At the GGA-PBEsol level, Sr2CoB2O6 (C2/m, #12) shows a conventional cell volume (22 atoms) of 246.1 Å³ and a volume per atom of 11.18 Å³.
At the GGA-PBE level, α-GdB3O6 shows a cell volume V of 406.0 Å³ and a number of formula units Z of 4.
At the GGA-PBEsol level, Cd2SnS3 (Immm, #71) shows a unit cell volume of 251.5 Å³ and a number of formula units Z of 2.
According to GGA-PBEsol, Hg2Zn2STe3 (Pm, #6) has a volume of the unit cell of 230.6 Å³ and a number of atoms in the cell of 8.
According to r²SCAN, ThMnSbN (P4/nmm, #129) has a cell volume V of 170.6 Å³, a number of atoms in the cell of 8 and a volume per atom of 21.32 Å³.
At the GGA-PBEsol level, CsRbAgSb (Ama2, #40) shows a unit cell volume of 615.7 Å³, a number of formula units Z of 4 and a volume per atom of 38.48 Å³.
At the GGA-PBE level, Cd2Sn2AsP3 (C2, #5) shows a volume of the unit cell of 431.1 Å³, a number of formula units Z of 2 and a volume per atom of 26.94 Å³.
At the GGA-PBEsol level, In (C2/m, #12) shows a unit-cell volume of 51.32 Å³ and a number of atoms in the cell of 2.
At the r2SCAN+rVV10 level, YGaSe2 (R-3m, #166) shows a unit cell volume (hexagonal axes, 12 atoms) of 312.2 Å³.
According to PET-OMat-S (machine-learned potential), Au3In3S3TeSe2 (Cm, #8) has a conventional cell volume (24 atoms) of 695.9 Å³.
According to GGA-PBEsol, Ta6ZrC7 (Immm, #71) has a conventional cell volume of 312.3 Å³ and a number of formula units Z of 2.
According to GGA-PBE, Si3GeC2 (Pm, #6) has a unit cell volume of 165.8 Å³, a number of formula units Z of 2 and a volume per atom of 13.82 Å³.
According to GGA-PBEsol, In2Al2PAs3 (Cm, #8) has a unit-cell volume (16 atoms) of 394.8 Å³.
At the r²SCAN level, ScAl2N3 (P-6m2) shows a volume of the conventional unit cell of 132.9 Å³ and a number of formula units Z of 2.
At the GGA-PBEsol level, Hf2ZrW3N6 (P-6) shows a unit cell volume of 138.0 Å³ and a number of atoms in the cell of 12.
According to GGA-PBEsol, Ba2MgHgAs4 (I-4m2, #119) has a conventional cell volume (16 atoms) of 416.2 Å³.
According to r²SCAN, Ba2TiSnN4 (P4/nmm, #129) has a unit cell volume of 270.2 Å³, a number of atoms in the cell of 16 and a volume per atom of 16.89 Å³.
According to r²SCAN, Ba3Mg4Au4 (Immm, #71) has a cell volume V of 598.2 Å³ and a number of atoms in the cell of 22.
At the DFT-LDA level, Heusler TiRu2Ga (Fm-3m) shows a conventional cell volume of 214.2 Å³ and a number of atoms in the cell of 16.
According to r²SCAN, HfTiRhIr (F-43m, #216) has a volume of the conventional unit cell of 258.1 Å³, a number of atoms in the cell of 16 and a volume per atom of 16.13 Å³.
At the rev-vdW-DF2 level, W3MoSe5Te3 (P3m1, #156) shows a cell volume V of 268.7 Å³, a number of atoms in the cell of 12 and a volume per atom of 22.39 Å³.
According to BEEF-vdW, CaSn4Se5 (R-3m) has a unit cell volume (hexagonal axes) of 861.7 Å³ and a number of formula units Z of 3.
According to r²SCAN, PrPdCdZn3 (R3m, #160) has a unit cell volume (hexagonal axes, Z = 3) of 327.8 Å³.
According to PET-OMat-S (machine-learned potential), Pb3Zn3S4Te2 (P3m1, #156) has a conventional cell volume of 355.0 Å³, a number of atoms in the cell of 12 and a volume per atom of 29.58 Å³.
At the r²SCAN level, Ti2AlN MAX phase shows a conventional cell volume (8 atoms) of 104.8 Å³.
According to SOGGA11, TaCoPtAl5 (Pmm2, #25) has a volume of the conventional unit cell of 119.7 Å³, a number of formula units Z of 1 and a volume per atom of 14.96 Å³.
According to HSE, CsAsS2 (R-3m) has a unit-cell volume (hexagonal axes, 12 atoms) of 307.2 Å³.
At the GGA-PBEsol level, Pb2HgSnSe4 (P2/m, #10) shows a unit cell volume (8 atoms) of 210.6 Å³.
According to PET-OMat-S (machine-learned potential), Cu3Al5 (C2/m, #12) has a unit cell volume (Z = 2) of 228.7 Å³.
At the GGA-PBE level, CaCl2-type CaBr2 (Pnnm, #58) shows a cell volume V of 204.3 Å³, a number of atoms in the cell of 6 and a volume per atom of 34.05 Å³.
At the r²SCAN level, CrVO4-type VPO4 (Cmcm, #63) shows a cell volume V of 256.8 Å³ and a number of formula units Z of 4.
At the HSE level, CuInS2 (Pnma, #62) shows a cell volume V (16 atoms) of 313.2 Å³.